{"compound": "Ga4InIrLa", "space_group": "P4/mmm, tetragonal", "method": "r2SCAN meta-GGA", "per-atom electron population of the occupied La(5d) states": 2.6, "centroid of the occupied La 5d PDOS (E_F = 0) [eV]": -2.74, "per-atom electron population of the occupied La(4f) states": 0.2, "centroid of the occupied La 4f PDOS (E_F = 0) [eV]": -1.45, "per-atom electron population of the occupied Ir(5d) states": 8.0, "centroid of the occupied Ir 5d PDOS (E_F = 0) [eV]": -3.07}
{"compound": "Cr4FeMgO8", "space_group": "Cm, monoclinic", "method": "r2SCAN+U", "formation energy per atom [eV atom⁻¹]": -2.39}